Simulation summary

tetragonal Al₄PN₂Sb (P-4m2) was studied in r2SCAN meta-GGA, where its minimum optical phonon frequency ω_min at the Γ point (imaginary modes negative) equals 84.73 cm⁻¹.

Within r2SCAN meta-GGA, LiNp5S8 (P1) is found to have an average electron effective mass of 3.60 m0.

monoclinic Sr₂ZnNBi (P2₁/m) was studied in DFT (PBEsol), where its formation energy from the elements equals -0.71 eV/atom.

Within r2SCAN meta-GGA, orthorhombic Mg₆PtCu₂ (Immm) is found to have a nearest-neighbour Cu–Cu distance of 2.40 Å, a d_NN(Mg–Cu) of 2.59 Å and a d_NN(Mg–Pt) of 2.75 Å.

tetragonal Cd₂Be₃Te₅ (I-4m2) was studied in HSE06 hybrid DFT, where its atomic volume equals 27.1 A^3/atom.

Ba3Ag2Bi4 (C2/m) was studied in r2SCAN meta-GGA, where its Debye temperature (elastic) equals 137.4 K.

hexagonal Sr₂Ir₁₂Si₇ (P-6) was studied in r2SCAN meta-GGA, where its atomic volume equals 15.2 A^3/atom.

rhombohedral Nd₄Zn₃Ga (R-3m) was studied in r2SCAN meta-GGA, where its compression modulus equals 56 GPa.

Sb at the Te position (SbTe) in double perovskite Ba₂CaTeO₆ was studied in r²SCAN with HSE06 band edges, where its ZPL of the conduction-band-to-defect transition (initial charge state 0) equals 4.14 eV, its Franck–Condon relaxation energy on electron trapping by the 0 charge state equals 1.29 eV, its average phonon energy for electron capture in charge state 0 equals 51 meV, its S (Huang–Rhys, lower bound) for e⁻ capture at q = 0 equals 25.5, its classical barrier for nonradiative electron capture in the 0 charge state equals 1.57 eV and its vertical emission energy for radiative electron capture by the 0 state equals 2.85 eV.

monoclinic C₁₃H₁₈N₄O₃ (C2/c) was studied in r²SCAN+rVV10 shifted to the HSE06 gap, where its energy at which direct absorption first reaches 1 per micrometre equals 5.12 eV, its theoretical absorption threshold measured from the band-gap energy equals 0.70 eV, its energy at which direct absorption first reaches 10 per micrometre equals 5.39 eV, its direct absorption coefficient at 589 nm equals 0.00 per μm and its η_max of an ideal 0.5 μm thick solar cell (direct transitions only) equals 0.0 %.

orthorhombic Ba₂Pd₂Al (Fdd2) was studied in r2SCAN meta-GGA, where its abs(C_Q) for Pd equals 157 MHz, its highest nuclear quadrupole resonance frequency of palladium equals 43.2 MHz, its V_zz(Al) equals -1.60 ×10²¹ V/m², its electric field gradient asymmetry η at the aluminum nucleus equals 0.84, its abs(C_Q) for Al equals 5.68 MHz and its highest nuclear quadrupole resonance frequency of aluminum equals 1.54 MHz.

Within r2SCAN meta-GGA, triclinic LuMoO₄Br (P-1) (under uniaxial strain of +1.6% in the [001] direction) is found to have a minimum optical phonon frequency ω_min at the Γ point (imaginary modes negative) of 52.93 cm⁻¹.

SrTeF6 (C2/m) was studied in r2SCAN meta-GGA, where its formation energy from the elements equals -2.88 eV/atom.

Within r2SCAN meta-GGA, tetragonal Nb₅Fe₄Si₄ (I4/m) is found to have a formation energy from the elements of -0.54 eV/atom.

trigonal TlGaZrCl₆ (P-31c) was studied in r²SCAN+rVV10 shifted to the HSE06 gap, where its refractive index in the long-wavelength limit equals 1.98, its ε_∞ equals 3.93, its refractive index at 589 nm equals 2.09, its Δn(λ → ∞) equals 0.121, its birefringence value (Δn) at λ = 589 nm equals 0.176 and its V-number equals 11.

rhombohedral TlNdSe₂ (R-3m) was studied in r²SCAN+rVV10, where its G-modulus equals 24.5 GPa, its elastic modulus (E) equals 61.8 GPa, its Poisson coefficient equals 0.26, its calculated density equals 6.92 g/cm3, its bulk modulus under hydrostatic loading equals 43.1 GPa and its Ranganathan–Ostoja-Starzewski anisotropy index equals 0.93.

Within r2SCAN meta-GGA, monoclinic BiBS₃O₁₂ (C2/c) is found to have an energy separation ΔE to the next valence band of 0.00 eV.

Within r²SCAN+rVV10, monoclinic LuSbI₆ (C2) is found to have an atomic volume of 41.3 A^3/atom.

Within r²SCAN+SOC, tetragonal HgZnTe₂ (P-4m2) (remark: The undoped crystal's own electrons and holes change the coefficient by 10 μV/K or more up to 10¹⁸ per cm³ at 600 K and up to 10¹⁹ at 900 K, and the second set's often at heavier doping and lower temperature too. Those values, of which some even have their sign reversed, hang on the gap, and on giving electrons and holes the same relaxation time. r2SCAN usually makes a gap too narrow. HSE06 gives these bands a gap of 0.67 eV) is found to have an undoped Seebeck coefficient at 300 K in the density-of-states scattering model of -496 uV/K, an undoped Seebeck coefficient at 600 K in the density-of-states scattering model of -244 uV/K and an undoped Seebeck coefficient at 900 K in the density-of-states scattering model of -163 uV/K.

Within r2SCAN meta-GGA, orthorhombic Cu₂Au₂Si (Fmm2) is found to have a lightness in the CIE L*a*b* color space of 82, a CIE a* of -2, a b* (CIELAB color) of 3 and a CIELAB chroma C* of 4.

Within r2SCAN meta-GGA, orthorhombic Sr₆Zn₅Ga (Cmmm) is found to have a R(450 nm) of 64 %, a R(550 nm) of 63 %, a R(633 nm) of 63 % and a R(650 nm) of 62 %.

rhombohedral CuNiF₂ (R-3m) was studied in r²SCAN+U+rVV10 (remark: metallic, and in good metals electrons carry most of the heat), where its bulk modulus divided by modulus of rigidity equals 2.89, its v_l equals 3.16 km/s, its transverse sound velocity equals 1.54 km/s, its mean acoustic wave velocity equals 1.73 km/s, its θ_Debye equals 214 K and its minimum lattice contribution to the thermal conductivity equals 0.60 W m⁻¹ K⁻¹.

Within HSE06 hybrid DFT, Sn3Si7 (I-4m2) is found to have a minimum optical phonon frequency ω_min at the Γ point (imaginary modes negative) of 39.69 cm⁻¹.

monoclinic C₁₆H₁₅N (P2₁) was studied in r²SCAN+rVV10 shifted to the HSE06 gap, where its refractive index in the long-wavelength limit equals 1.86, its ε_∞ equals 3.46, its refractive index at 589 nm equals 1.95, its Δn(λ → ∞) equals 0.517, its birefringence value (Δn) at λ = 589 nm equals 0.654 and its V-number equals 11.

trigonal BaCaGa₄O₈ (P-31m) was studied in r2SCAN meta-GGA (remark: without LO-TO splitting), where its highest Γ-point phonon frequency equals 846 cm⁻¹.

The H interstitial (Hᵢ) in monoclinic YSc₅N₆ (C2/m) was studied in HSE06 hybrid DFT, where its transition level ε(+1/0) measured from the VBM equals 0.95 eV and its transition level ε(+1/0) measured down from the CBM equals 0.00 eV.

triclinic La₄InGa₃O₁₂ (P-1) was studied in HSE06 hybrid DFT, where its theoretical E_g (direct) equals 5.098 eV.

Within HSE06 hybrid DFT, HfAuAl (P63/mmc) is found to have a formation energy from the elements of -0.57 eV/atom.

Within r²SCAN+rVV10, orthorhombic BaZnS₂ (Pnma) is found to have a V_zz(Ba) of -3.26 ×10²¹ V/m², an electric field gradient asymmetry η at the barium nucleus of 0.66, an abs(C_Q) for Ba of 18.6 MHz, a highest nuclear quadrupole resonance frequency of barium of 9.96 MHz, a V_zz(Zn) of -6.35 ×10²¹ V/m² and an electric field gradient asymmetry η at the zinc nucleus of 0.00.

MgSeO4 (Cmcm) (at 600 K) was studied in r2SCAN meta-GGA, where its cubic anharmonic force as a percentage of the harmonic force at classical thermal displacements equals 20, its percentage share of four-phonon interactions in the scattering of heat-conducting phonons equals 11 and its tunnelling contribution as a percentage of thermal conductivity equals 12.

rhombohedral Y₃Zr₉Pt₉Au₃Sb₁₆ (R3m) was studied in HSE06 hybrid DFT, where its theoretical direct gap E_g^dir equals 0.57 eV.

Zr3CP (Cmcm) was studied in r2SCAN meta-GGA, where its G-modulus equals 104 GPa, its elastic modulus (E) equals 259 GPa, its Poisson coefficient equals 0.24, its calculated density equals 6.31 g/cm3, its bulk modulus under hydrostatic loading equals 164 GPa and its Ranganathan–Ostoja-Starzewski anisotropy index equals 0.30.